r2SCAN+rVV10 predicts that C₁₀H₂₀CuN₂O₄ (space group P1, triclinic) has a unit cell volume (37 atoms) of 286.0 Å³. PET-MAD-S 1.6+D3(BJ) (machine-learned potential) gives RbPaF₆ (space group Cmme, orthorhombic) a conventional cell volume of 585.7 Å³ and a number of formula units Z of 4. PET-OMat-S (machine-learned potential) predicts that Li₂HgSe₂ (space group I4/mmm, tetragonal) has a conventional cell volume of 242.3 Å³ and a number of formula units Z of 2. DFT (PBEsol) gives NiAu₂Tl₃Bi₃ (space group P6̄2m, hexagonal) a unit-cell volume (Z = 1) of 215.4 Å³. DFT (r2SCAN) predicts that Y5Pt2Au2 (space group Cmce) has a conventional cell volume (Z = 4) of 871.9 Å³ and a volume per atom of 24.22 Å³. GFN1-xTB (tight binding) predicts that Ag₄Cl₂IBr (space group I4̄, tetragonal) has a unit-cell volume of 491.1 Å³ and a number of formula units Z of 2. hybrid DFT (HSE06) gives Hf3Pt5 (space group Pbam) a volume of the unit cell of 279.1 Å³ and a number of formula units Z of 2. r2SCAN+rVV10 predicts that HfPt₂Se₆ (space group C2/m, monoclinic) has a unit cell volume of 423.1 Å³, a number of formula units Z of 2 and a volume per atom of 23.50 Å³.